{"formula": "HfSSe", "sg": "P2₁/m, No. 11", "case": "free-standing 2D crystal, 2 ML", "xc": "PBE+D3(BJ)", "cleavage energy [J/m2]": 0.41}
{"formula": "TlIn₃I₂Br₂", "sg": "P2₁/m, No. 11", "xc": "r2SCAN+rVV10", "theoretical band gap [eV]": 1.45}
{"formula": "CuAuTe₄", "sg": "P2/c, No. 13", "xc": "DFT (r2SCAN)", "magnetic moment [μB/atom]": 0.00}
{"formula": "CoCuAl₂", "sg": "Fm3̄m, No. 225", "case": "fixed RhCuAl₂ cell", "xc": "DFT (PBE)", "magnetic moment [μB/atom]": 0.10}
{"formula": "CuSiPS", "sg": "Pmn2₁, No. 31", "xc": "DFT (r2SCAN)", "magnetic moment [μB/atom]": 0.00}
{"formula": "K₂Fe₃CuAs₄", "sg": "Ima2, No. 46", "xc": "r2SCAN+rVV10", "magnetic moment [μB/atom]": 0.00}
{"formula": "GaAlN2", "sg": "R-3m", "xc": "DFT (r2SCAN)", "formation energy [eV/atom]": -0.79}
{"formula": "B2 YZn", "sg": "Pm-3m", "case": "+3% uniaxial strain along [001]", "xc": "MACE-MPA-0 (machine-learned potential)", "lowest optical phonon at the zone centre (negative if imaginary) [cm⁻¹]": 126.9}